| Formula | Symmetry | Case | Theory | Cleavage energy [J/m²] |
|---|---|---|---|---|
| Pt3Te2 | No. 139 | sheet, number of layers: 3 | PBE+D3(BJ) | 0.80 |